{"formula": "LiReO4", "sg": "Cmcm, no. 63", "xc": "r2SCAN+rVV10", "unit-cell volume (Z = 4) [Å³]": 306.5, "volume per atom [Å³]": 12.77}
{"formula": "SnBi2Sb", "sg": "R-3m, no. 166", "xc": "r2SCAN+rVV10", "unit-cell volume (hexagonal axes, Z = 3) [Å³]": 374.4, "volume per atom [Å³]": 31.20}
{"formula": "cubic ZrC", "xc": "GGA-PBEsol", "unit-cell volume [Å³]": 101.7, "number of atoms in the cell": 8, "volume per atom [Å³]": 12.72}
{"formula": "GaMoO2", "sg": "P21/m, no. 11", "xc": "r²SCAN", "unit-cell volume (Z = 18) [Å³]": 859.0}
{"formula": "Heusler Ni2MnSn", "sg": "Fm-3m, no. 225", "xc": "r²SCAN", "unit-cell volume (16 atoms) [Å³]": 218.1, "volume per atom [Å³]": 13.63}
{"formula": "L10 PtPd", "sg": "P4/mmm", "xc": "vdW-DF-C09", "unit-cell volume (2 atoms) [Å³]": 29.66, "volume per atom [Å³]": 14.83}
{"formula": "Ba2SrTi3O9", "sg": "P-3m1, no. 164", "xc": "rigid-ion Morse (force field)", "unit-cell volume [Å³]": 188.7, "number of atoms in the cell": 15, "volume per atom [Å³]": 12.58}
{"formula": "HfV2SnS8", "sg": "Pm", "xc": "rVV10", "unit-cell volume [Å³]": 247.7, "number of atoms in the cell": 12, "volume per atom [Å³]": 20.64}
{"formula": "KSi2O4Br", "sg": "C2/m, no. 12", "xc": "r2SCAN+rVV10", "unit-cell volume (64 atoms) [Å³]": 1334}
{"formula": "Ni2CuB2", "sg": "P4/mbm, no. 127", "xc": "r²SCAN", "unit-cell volume (10 atoms) [Å³]": 84.60}
{"formula": "MgZnSe2", "sg": "Pna21, no. 33", "xc": "PET-OMat-S+D3(BJ) (machine-learned potential)", "unit-cell volume [Å³]": 388.5, "number of formula units Z": 4, "volume per atom [Å³]": 24.28}
{"formula": "Pt2NiZn", "sg": "Cmmm, no. 65", "xc": "rSCAN", "unit-cell volume [Å³]": 108.2, "number of formula units Z": 2, "volume per atom [Å³]": 13.52}
{"formula": "r-BS", "sg": "R-3m", "xc": "r²SCAN", "unit-cell volume (hexagonal axes, 12 atoms) [Å³]": 173.8, "volume per atom [Å³]": 14.48}
{"formula": "fcc Pt", "xc": "r²SCAN", "unit-cell volume (4 atoms) [Å³]": 61.31, "volume per atom [Å³]": 15.33}
{"formula": "In5Sn", "sg": "R32, no. 155", "xc": "DFT-LDA", "unit-cell volume (hexagonal axes) [Å³]": 454.1, "number of atoms in the cell": 18}
{"formula": "Hf4NiPd7Pb4", "sg": "P-43m", "xc": "r2SCAN+rVV10", "unit-cell volume (16 atoms) [Å³]": 285.3}
{"formula": "Cd3HgZn2Te6", "sg": "Cm, no. 8", "xc": "HISS", "unit-cell volume (Z = 2) [Å³]": 780.0}
{"formula": "Ba2IrPtSe6", "sg": "Fm-3m, no. 225", "xc": "PET-MAD-S 1.6 (machine-learned potential)", "unit-cell volume [Å³]": 1039, "number of atoms in the cell": 40}
{"formula": "C5FeO5", "sg": "C2/c, no. 15", "xc": "r2SCAN+rVV10", "unit-cell volume (44 atoms) [Å³]": 647.6}
{"formula": "Ba2Ir3As4", "sg": "Fmmm", "xc": "r²SCAN", "unit-cell volume [Å³]": 852.1, "number of formula units Z": 4, "volume per atom [Å³]": 23.67}
{"formula": "Ag2GeO3", "sg": "Cmc21, no. 36", "xc": "MACE-MPA-0 (machine-learned potential)", "unit-cell volume (Z = 4) [Å³]": 361.0}
{"formula": "Pa3Ni4Si4", "sg": "Immm, no. 71", "xc": "r²SCAN", "unit-cell volume (Z = 2) [Å³]": 358.6, "volume per atom [Å³]": 16.30}
{"formula": "PtSbSe", "sg": "Pmn21, no. 31", "xc": "r²SCAN", "unit-cell volume (6 atoms) [Å³]": 135.6, "volume per atom [Å³]": 22.61}
{"formula": "HfIr3H", "sg": "Pm-3m", "xc": "r²SCAN", "unit-cell volume (5 atoms) [Å³]": 63.50, "volume per atom [Å³]": 12.70}
{"formula": "HgCu2S2Te", "sg": "P3m1, no. 156", "xc": "GGA-PBEsol", "unit-cell volume [Å³]": 256.2, "number of formula units Z": 2, "volume per atom [Å³]": 21.35}
{"formula": "IrCoAl2", "sg": "I4/mmm, no. 139", "xc": "GGA-PBEsol", "unit-cell volume (16 atoms) [Å³]": 200.2}
{"formula": "Hf3SiO8", "sg": "P-43m, no. 215", "xc": "r2SCAN+rVV10", "unit-cell volume [Å³]": 124.1, "number of formula units Z": 1}
{"formula": "TiGaGe", "sg": "P4/nmm", "xc": "r²SCAN", "unit-cell volume (Z = 2) [Å³]": 100.6}
{"formula": "AgPbF4", "sg": "I4/mcm", "xc": "r²SCAN", "unit-cell volume [Å³]": 380.2, "number of atoms in the cell": 24}
{"formula": "CSi7", "sg": "C2/m, no. 12", "xc": "GGA-PBEsol", "unit-cell volume (Z = 2) [Å³]": 295.5, "volume per atom [Å³]": 18.47}
{"formula": "MnNi4Zn3", "sg": "R-3m, no. 166", "xc": "r²SCAN", "unit-cell volume (hexagonal axes, 24 atoms) [Å³]": 282.0, "volume per atom [Å³]": 11.75}
{"formula": "FePtGa", "sg": "P63/mmc, no. 194", "xc": "r²SCAN", "unit-cell volume [Å³]": 85.56, "number of formula units Z": 2}